DFT results

Formula	Symmetry	Method	Result
ReHgCl6	P-31c	r2SCAN+rVV10	total magnetic moment 0.00 μB/formula unit
B2 LuIr	Pm-3m	r2SCAN	magnetic moment 0.00 μB per formula unit
ScAgSe2	R3m	r2SCAN	magnetic moment 0.00 μB per formula unit
Ga2Pt3Te2	R-3m	PBEsol	net magnetic moment 0.00 μB/formula unit